{"formula": "Cs2ReCl4F2", "sg": "C2/m", "xc": "DFT-HSE06", "calculated band gap Eg [eV]": 3.00}
{"formula": "tetragonal Ir₂MoIn", "sg": "P4/mmm", "xc": "DFT-r2SCAN", "closest Ir–Mo contact distance [Å]": 2.71, "nearest-neighbour spacing d(In–In) [Å]": 2.87}
{"formula": "orthorhombic La₃Pt₄Sb₄", "sg": "Immm", "xc": "DFT-r2SCAN", "volume [Å³/atom]": 24.7}
{"formula": "Sr(NH3)2Br2", "sg": "C2/m", "xc": "r2SCAN+rVV10 shifted to the HSE06 gap", "index of refraction at 48° to the a-axis for a wavelength of 589 nm": 1.57, "real part of the refractive index for E ∥ b at 589 nm": 1.62, "refractive index (589 nm, 41° from c)": 1.64}
{"formula": "rhombohedral Sc₄CuZnAl₂", "sg": "R3̄m", "xc": "DFT-r2SCAN", "density of states at the Fermi level [per eV per atom]": 0.65}
{"formula": "tetragonal Cu₇Ag₂", "sg": "I4/mmm", "xc": "DFT-r2SCAN", "mean Bader charge on copper atoms [e]": 0.01, "mean Bader charge on silver atoms [e]": -0.05}
{"formula": "tetragonal Ni₈Te (001)", "sg": "I4/mmm", "case": "3.6 Å thick layer", "xc": "DFT-PBEsol", "WF [eV]": 4.82}
{"formula": "monoclinic LiCl₅", "sg": "Cm", "xc": "r2SCAN+rVV10", "occupation n_3p per Cl atom": 5.1, "occupied Cl 3p band centre relative to the VBM [eV]": -2.48}
{"formula": "amorphous In₀.₁₉Ge₀.₁₃Sb₀.₁₉Se₀.₄₉", "xc": "r2SCAN+rVV10", "remark": "a learned potential made the glass", "ε∞": 13.1, "static dielectric constant": 26.3}
{"formula": "amorphous Si58Nb30Zr7Ti5 oxide", "xc": "r2SCAN with HSE06's shift", "remark": "a learned potential made the glass", "calculated Tauc gap [eV]": 4.638, "n(633 nm)": 1.755}
{"formula": "Sc5Sn2Si2", "sg": "Cmce", "xc": "DFT-r2SCAN", "R at λ = 450 nm [%]": 44, "R at λ = 550 nm [%]": 45, "R at λ = 633 nm [%]": 46, "R at λ = 650 nm [%]": 46}
{"formula": "tetragonal Pd₂₀AgAu₃", "sg": "I4/mmm", "case": "under uniaxial strain of +1.6% in the [110] direction", "xc": "DFT-HSE06", "remark": "doubtful: the differences between the cells may be largely numerical noise or rounding", "density of states N(E) averaged over approximately EF ± 0.4 eV [states/eV per atom]": 0.990}